{"formula": "Ga2O3", "sg": "Ia-3", "xc": "r2SCAN+D3(BJ)", "unit cell volume [Å³]": 788.9, "number of formula units Z": 16, "volume per atom [Å³]": 9.861}
{"formula": "V₃PdCu₃In", "sg": "#99", "xc": "LDA", "unit cell volume [Å³]": 105.7, "number of atoms in the cell": 8}
{"formula": "Ta2Nb2NiPd", "sg": "P4mm", "xc": "HISS", "conventional cell volume (Z = 1) [Å³]": 96.43}
{"formula": "KGeP", "sg": "#186", "xc": "PBEsol", "conventional cell volume (Z = 2) [Å³]": 146.9}
{"formula": "AgIO3", "sg": "R-3", "xc": "r2SCAN", "unit cell volume (hexagonal axes) [Å³]": 491.7, "number of formula units Z": 6}
{"formula": "SrAl", "sg": "#221", "xc": "PBEsol", "volume of the unit cell [Å³]": 58.60, "number of atoms in the cell": 2}
{"formula": "SnGe", "sg": "#3", "xc": "GFN1-xTB (tight binding)", "unit cell volume [Å³]": 161.1, "number of formula units Z": 4}
{"formula": "KI3Cl2", "sg": "P2/c", "xc": "r2SCAN+rVV10", "cell volume (Z = 2) [Å³]": 421.7, "volume per atom [Å³]": 35.14}
{"formula": "Nb₂Ru", "sg": "#140", "xc": "PBEsol", "unit cell volume (12 atoms) [Å³]": 201.9}
{"formula": "rock salt LaTe", "sg": "#225", "xc": "PBE+D3(BJ)", "volume of the unit cell (Z = 4) [Å³]": 262.2}
{"formula": "Ta4NbWCN5", "sg": "Pm", "xc": "PET-OMat-S (machine-learned potential)", "unit cell volume [Å³]": 138.8, "number of atoms in the cell": 12, "volume per atom [Å³]": 11.56}
{"formula": "PrNi9In2", "sg": "P4/mbm", "xc": "r2SCAN", "unit cell volume [Å³]": 329.0, "number of formula units Z": 2}
{"formula": "Ba₂FeO₃Br", "sg": "#129", "xc": "r2SCAN+U+rVV10", "conventional cell volume [Å³]": 260.1, "number of atoms in the cell": 14}
{"formula": "V₂O₅", "sg": "#5", "xc": "r2SCAN", "unit-cell volume (Z = 10) [Å³]": 812.0}
{"formula": "novgorodovaite (CaCH₂O₃Cl)", "xc": "PET-MAD-S 1.6 (machine-learned potential)", "cell volume [Å³]": 378.9, "number of formula units Z": 4}
{"formula": "zinc blende SiGe", "sg": "#216", "xc": "PBE", "unit-cell volume [Å³]": 176.7, "number of atoms in the cell": 8, "volume per atom [Å³]": 22.09}
{"formula": "CoGaAl2", "sg": "Cmcm", "xc": "BEEF-vdW", "unit cell volume [Å³]": 229.4, "number of atoms in the cell": 16}
{"formula": "Sc₂CO", "sg": "#187", "xc": "SevenNet-l3i5 (machine-learned potential)", "cell volume V [Å³]": 56.65, "number of atoms in the cell": 4}
{"formula": "Tl₂UO₄", "sg": "#139", "xc": "r2SCAN", "unit cell volume [Å³]": 262.9, "number of atoms in the cell": 14}
{"formula": "CdSnGeAsP", "sg": "#109", "xc": "r2SCAN+rVV10", "unit cell volume [Å³]": 521.2, "number of formula units Z": 4}
{"formula": "Rb₃Ca₂W₂O₈(AsO₄)", "sg": "#15", "xc": "r2SCAN", "volume of the unit cell (Z = 4) [Å³]": 1408}
{"formula": "SrTeO₄", "sg": "#13", "xc": "PBEsol", "volume of the conventional unit cell (12 atoms) [Å³]": 174.3, "volume per atom [Å³]": 14.53}
{"formula": "BaGa6", "sg": "Cmcm", "xc": "HSEsol", "conventional cell volume (Z = 4) [Å³]": 598.1, "volume per atom [Å³]": 21.36}
{"formula": "V₃PbC", "sg": "#63", "xc": "PET-OMat-S (machine-learned potential)", "volume of the conventional unit cell (Z = 4) [Å³]": 290.0}
{"formula": "Li₈SnSi", "sg": "#88", "xc": "r2SCAN", "unit cell volume [Å³]": 673.2, "number of formula units Z": 4}
{"formula": "In₂S₃", "sg": "#167", "xc": "HSE06", "volume of the conventional unit cell (hexagonal axes) [Å³]": 663.3, "number of formula units Z": 6}
{"formula": "MnZnTe2", "sg": "R3m", "xc": "PBEsol", "remark": "not the ground state", "unit cell volume (hexagonal axes, Z = 3) [Å³]": 347.6}
{"formula": "ReFeRhGe", "sg": "#216", "xc": "r2SCAN", "remark": "doubtful", "conventional cell volume (Z = 4) [Å³]": 219.9}
{"formula": "As2Po", "sg": "P-3m1", "xc": "r2SCAN+rVV10", "unit cell volume [Å³]": 233.0, "number of atoms in the cell": 9}
{"formula": "wurtzite CdTe", "sg": "#186", "xc": "bond-order (force field)", "cell volume V [Å³]": 136.3, "number of formula units Z": 2}
{"formula": "W₃Zn₂CdAl₆", "sg": "#69", "xc": "HSE12s", "volume of the unit cell (Z = 4) [Å³]": 728.3}
{"formula": "TiZn2Ge", "sg": "P4/mmm", "xc": "r2SCAN+SOC", "conventional cell volume [Å³]": 58.72, "number of formula units Z": 1}